Simulation summary

PBEsol, with the gap widened to HSE06's predicts that tetragonal CdMgSe₂ [P-4m2] has an ion-clamped dielectric constant (Eg increased to the HSE06 value) of 5.1 and a static relative permittivity εr with the bandgap opened to match HSE06 of 8.1.